DFT results

At the r2SCAN+rVV10 level, C11H18N4S3 in P21 shows a second-order elastic constant C$_{44}$ of 6.6 GPa, a second-order elastic constant C$_{55}$ of 6.6 GPa, a second-order elastic constant C$_{66}$ of 9.7 GPa, a second-order elastic constant C$_{15}$ of 0.0 GPa, a second-order elastic constant C$_{25}$ of 1.5 GPa and a second-order elastic constant C$_{35}$ of -1.6 GPa.